Q: What does r2SCAN give for CsKPbF$_6$ (No. 156) (remark: doubtful: the cell and its end members may not have kept one structure)?
A: The energy of mixing from Cs2PbF6 and K2PbF6 in the P-3m1 structure is 17.03 meV/atom.